AlBe$_{2}$LiS$_{4}$ (space group Pna2$_{1}$, No. 33)
functional: r²SCAN
lattice thermal conductivity κ$_{a}$ at 300 K from r2SCAN BTE calculations: 21.12 W/(m·K)
b-axis κ$_{l}$ at T = 300 K obtained by solving the BTE with the r²SCAN functional: 27.52 W/(m·K)
lattice thermal conductivity along the c axis at 300 K (BTE, r2SCAN): 28.93 W/(m·K)
phonon mean free path at 50% cumulative lattice thermal conductivity at 300 K (BTE, r2SCAN): 208.1 nm
isotope-pure κ$_{ph}$ at T = 300 K, averaged over directions (BTE, r2SCAN): 26.34 W/(m·K)
4-phonon to total scattering rate ratio for heat-carrying modes (phonon BTE, r2SCAN, 300 K): 5.0 %